Simulation summary

compound & space group & theory & result \\
\hline
intermetallic ScZrIrAg & F-43m & DFT-PBEsol & unit cell volume (Z = 4) 287.3 Å³ \\
ZnCoTe3O8 & C2 & r²SCAN+U & unit cell volume (52 atoms) 766.0 Å³; volume per atom 14.73 Å³ \\
CsVSSe2 & P-1 & MACE-MPA-0 (machine-learned potential) & unit cell volume (10 atoms) 309.9 Å³ \\
Hg2ZnTe3 & Cc & r²SCAN+rVV10 & unit cell volume (24 atoms) 775.2 Å³; volume per atom 32.30 Å³ \\
ordered In0.2Ga0.8As0.8P0.2 & I-4 & PET-OMat-S+D3(BJ) (machine-learned potential) & unit cell volume 466.9 Å³; number of atoms in the cell 20 \\
LiNbOF4 & C2 & DFT-r2SCAN & unit cell volume (14 atoms) 188.2 Å³ \\
chromium aluminum phosphide (Cr6AlP) & Pm-3 & DFT-r2SCAN & unit cell volume (Z = 1) 90.68 Å³ \\
In2BP3 & P3m1 & DFT-PBEsol & unit cell volume (Z = 1) 123.6 Å³ \\
Sr3Nb2O8 & R-3m & DFT-HSE06 & unit cell volume (hexagonal axes) 616.3 Å³; number of atoms in the cell 39 \\
yttrium ruthenium silicide (YRu2Si2) & I4/mmm & DFT-PBEsol & unit cell volume (Z = 2) 162.6 Å³; volume per atom 16.26 Å³ \\
PbTiO2Te & I4mm & DFT-r2SCAN & unit cell volume (Z = 2) 178.1 Å³ \\
intermetallic Cu3Al & Pmmn & DFT-PBE & unit cell volume 100.0 Å³; number of atoms in the cell 8 \\
MgGeP2 & P-4m2 & PET-OMat-S (machine-learned potential) & unit cell volume (Z = 1) 90.16 Å³ \\
Mg2Cd3S3Se2 & Imm2 & DFT-HSE06 & unit cell volume 513.4 Å³; number of formula units Z 2 \\
intermetallic CuZn2Al & Pmm2 & PET-OMAD-S (machine-learned potential) & unit cell volume 54.13 Å³; number of atoms in the cell 4 \\
Mn4GeS8 & F-43m & DFT-PBE & unit cell volume (52 atoms) 850.8 Å³ \\
Cu2TeS3 & Cc & r²SCAN+rVV10 & unit cell volume 474.0 Å³; number of formula units Z 4 \\
Mo & Im-3m & DFT-PBE & unit cell volume 31.63 Å³; number of atoms in the cell 2 \\
titanium chromium gallium oxide (Ti3Cr2Ga3O) & P6_3/mcm & DFT-r2SCAN & unit cell volume (18 atoms) 245.0 Å³ \\
K2Sn2S5 & C2/c & BEEF-vdW & unit cell volume 1011 Å³; number of formula units Z 4 \\
ordered Ga0.5Al0.5As0.5Sb0.5 & R3m & DFT-PBEsol & unit cell volume (hexagonal axes, 12 atoms) 308.6 Å³ \\
cobalt nickel silicide (Co2Ni3Si10) & R-3m & GFN1-xTB (tight binding) & unit cell volume (hexagonal axes) 646.2 Å³; number of atoms in the cell 45 \\
LiSnP & R-3m & r²SCAN+rVV10 & unit cell volume (hexagonal axes, 18 atoms) 366.8 Å³; volume per atom 20.38 Å³ \\
ZrMo2O8 & Pmn21 & DFT-HSE06 & unit cell volume (22 atoms) 403.0 Å³ \\